DFT results

* Bi₂Cd₃OF₁₀ (Pm): r2SCAN+rVV10 volume 13.5 Å³/atom
* Pd₂GeSi (Pmma): SevenNet-l3i5 (machine-learned potential) (remark: without LO-TO splitting) top optical phonon 305 cm-1
* Nb₂MnPd (P4/mmm): r2SCAN meta-GGA Neel temperature 675 K, mean field temperature 903 K, Curie Weiss temperature 879 K, magnon bandwidth 215 meV
* V₅Pd₄Pt (P4/mmm): r2SCAN meta-GGA log moment slope with log volume 4.02, hydrostatic bulk modulus 168 GPa